{"formula": "Sc5Y", "sg": "Cm", "xc": "r2SCAN meta-GGA", "elastic constant (C44) [GPa]": 31.3, "elastic constant (C55) [GPa]": 39.4, "elastic constant (C66) [GPa]": 32.6, "elastic constant (C15) [GPa]": -8.6, "elastic constant (C25) [GPa]": 8.1, "elastic constant (C35) [GPa]": 2.8}
{"formula": "MgRb2I2Cl2", "sg": "I4/mmm", "xc": "r2SCAN+D3(BJ)-ATM", "volume [Å³ per atom]": 38.9}
{"formula": "Sr5As4", "sg": "Cmce", "xc": "r2SCAN+rVV10", "rms displacement along one axis at 298 K (Sr) [Å]": 0.105, "rms displacement along one axis at 298 K (As) [Å]": 0.102}
{"formula": "Ba3Au2Ge4", "sg": "C2/m", "case": "(001) surface, 9.0 Å film", "xc": "HSE06 hybrid DFT", "density of states within about 0.2 eV of the Fermi level [states/eV per atom]": 0.551}